rhombohedral CaNiPt2 in R-3m was studied in r²SCAN, where its energy above the ground-state hull equals 68 meV atom⁻¹, its crystal binding energy relative to isolated atoms equals 5.23 eV atom⁻¹, its electronic density of states at the Fermi level N(E_F) equals 0.59 per eV per atom, its unrenormalized Sommerfeld coefficient γ_0 equals 5.56 mJ/(mol K²), its density ρ equals 11.92 g/cm³ and its E_form (SOC) equals -0.688 eV atom⁻¹.

trigonal YH2Br in P-3m1 was studied in r2SCAN+rVV10, where its lattice vibrational entropy at 50 K equals 7.6 J/(mol K), its lattice vibrational entropy at 100 K equals 26.0 J/(mol K), its lattice vibrational entropy at 200 K equals 55.6 J/(mol K), its lattice vibrational entropy at 298 K equals 76.8 J/(mol K), its lattice vibrational entropy at 600 K equals 126.0 J/(mol K) and its lattice vibrational entropy at 1000 K equals 170.0 J/(mol K).

cubic MoPt3 in Pm-3m (at the lattice parameters of CrPt3) was studied in PBEsol+DMFT, where its Sommerfeld coefficient γ equals 22.328 mJ/(mol K²).

Within r²SCAN, hexagonal Sr5Si7 in P-62m is found to have an energy above the ground-state hull of 19 meV atom⁻¹, a crystal binding energy relative to isolated atoms of 3.94 eV atom⁻¹, an electronic density of states at the Fermi level N(E_F) of 0.23 per eV per atom, an unrenormalized Sommerfeld coefficient γ_0 of 6.4 mJ/(mol K²) and a density ρ of 3.45 g/cm³.

Within r²SCAN, ZrTi2Mn in Immm is found to have an energy above the ground-state hull of 54 meV atom⁻¹, a crystal binding energy relative to isolated atoms of 4.58 eV atom⁻¹, an electronic density of states at the Fermi level N(E_F) of 0.63 per eV per atom, an unrenormalized Sommerfeld coefficient γ_0 of 5.96 mJ/(mol K²) and a density ρ of 6.00 g/cm³.

orthorhombic RaAg2Au4 in Pnnm was studied in PET-MAD, harmonic, at constant volume, on a structure that the potential relaxed and DFT didn't, where its harmonic phonon heat capacity at 298 K calculated with a machine-learned potential equals 172.2 J/(mol K).

cubic Y4C3 in I-43d was studied in r²SCAN, where its lattice vibrational entropy at 50 K equals 14.7 J/(mol K), its lattice vibrational entropy at 100 K equals 53.2 J/(mol K), its lattice vibrational entropy at 200 K equals 124.6 J/(mol K), its lattice vibrational entropy at 298 K equals 180.6 J/(mol K), its lattice vibrational entropy at 600 K equals 291.9 J/(mol K) and its lattice vibrational entropy at 1000 K equals 378.7 J/(mol K).

Within r²SCAN, tetragonal Cu3Ag in P4/nmm is found to have an energy above the ground-state hull of 81 meV atom⁻¹, a crystal binding energy relative to isolated atoms of 3.56 eV atom⁻¹, an electronic density of states at the Fermi level N(E_F) of 0.28 per eV per atom, an unrenormalized Sommerfeld coefficient γ_0 of 2.64 mJ/(mol K²) and a density ρ of 9.58 g/cm³.